DFT results

When Au1 Ga1 Li1 Y1 (#216) is calculated with HSE, the calculated smallest direct gap is 1.409 eV. When K2 Pd1 S12 Si5 (#12) is calculated with r²SCAN, the magnetic moment is 0.0 μB per atom. When Bi3 Ni1 (#62) is calculated with r2SCAN+rVV10, the elastic constant (C44) is 18.1 GPa and the elastic constant (C55) is 13.3 GPa. We ran r2SCAN with spin–orbit coupling on p-type transport in Ag2 Cd1 Ge1 S4 (#121) (remark: The undoped crystal's own electrons and holes change the coefficient by 10 μV/K or more up to 10¹⁸ per cm³ at 900 K, and the second set's often at heavier doping and lower temperature too. Those values hang on the gap, and on giving electrons and holes the same relaxation time. r2SCAN usually makes a gap too narrow. HSE06 gives these bands a gap of 1.63 eV) and found that its Seebeck coefficient at 300 K (doping 1e+18 per cm³) is 599 μV/K, its Seebeck coefficient at 300 K (doping 1e+19 per cm³) is 404 μV/K, its Seebeck coefficient at 300 K (doping 1e+20 per cm³) is 229 μV/K and its Seebeck coefficient at 300 K (doping 1e+21 per cm³) is 91 μV/K. We ran r²SCAN on ordered Hf$_{0.5}$Zr$_{2.5}$Al (#55) and found that its nearest neighbours (Zr–Al) is 3.07 Å, its nearest neighbours (Hf–Al) is 3.08 Å, its nearest neighbours (Hf–Zr) is 3.08 Å and its nearest neighbours (Zr–Zr) is 3.08 Å. When Cu2 Hg1 S2 Se2 Si1 (#42) is calculated with r²SCAN, the highest mode slope is 6.7 cm-1/GPa, the highest mode Gruneisen parameter is 1.02, the least Gruneisen parameter of modes from 50 cm-1 is 0.7 and the bulk modulus is 71 GPa. When Al2 Rh1 Sc3 (#123) is calculated with r²SCAN, the field gradient Vzz (Rh) is -3.88 ×10²¹ V/m², the field gradient's asymmetry (Rh) is 0.00, the field gradient Vzz (Al) is -0.12 ×10²¹ V/m², the field gradient's asymmetry (Al) is 0.00, the quadrupole coupling size (Al) is 0.436 MHz and the highest NQR line (Al) is 0.131 MHz. When Ag3 Se2 (#113) is calculated with r²SCAN, the nearest neighbours (Ag–Se) is 2.61 Å. When C$_{12}$H$_{6}$N$_{2}$O$_{2}$S$_{2}$ (#14) (pressure: 6 GPa) is calculated with r2SCAN+D3(BJ), the hole mass (harmonic mean over directions) is 1.586 m_e. We ran r2SCAN+rVV10 on Ba2 Co1 Ga1 (#160) (uniaxial [11$\bar{2}$0] strain of -0.5%) (remark: doubtful) and found that its mean Fermi velocity is 1.960 10⁵ m/s. When Ba2 Cu5 Ga4 (#69) is calculated with r²SCAN, the resistivity times mean free path along worst axis is 25.2 ×10⁻¹⁶ Ω m². Measurements on Mg2P2O7 (P21/c) find a refractive index of 1.602. We ran HSE on alpha-magnesium pyrophosphate and found that its electronic permittivity is 2.55, its refractive index is 1.60, its birefringence is 0.016, its reflectance below the gap is 0.053 and its electronic polarisability is 9.73 Å³ per formula unit. We ran TASK on stibnite Sb2S3 (Pnma) (+1.5% uniaxial strain along [001]) and found that its hole mass (harmonic mean over directions) is 0.555 m_e. We ran r²SCAN on Au1 In1 Y1 Zn1 (#216) and found that its calculated band gap is 0.0 eV. Experimentally, GeO2 (rutile, P42/mnm) has a band gap of 4.68 eV. When beta-quartz GeO2 (P6222) is calculated with r²SCAN, the calculated band gap is 4.0 eV. When Na1 Nb2 O4 (#44) is calculated with r²SCAN, the volume is 13 Å³ per atom.